{"formula": "hexagonal BaAuZn", "sg": "P6₃/mmc", "xc": "r2SCAN", "visible light transmission (VLT) through a 10 nm film [%]": 39, "bandwidth of hyperbolic dispersion [eV]": 0.00, "⟨ε_2^inter⟩ (800–2500 nm)": 26}
{"formula": "tetragonal AmNi₂GeP", "sg": "I4mm", "xc": "r2SCAN", "mean net atomic charge of Am from Bader analysis [e]": 1.32, "mean net atomic charge of Ni from Bader analysis [e]": -0.11, "mean net atomic charge of Ge from Bader analysis [e]": -0.27, "mean net atomic charge of P from Bader analysis [e]": -0.82}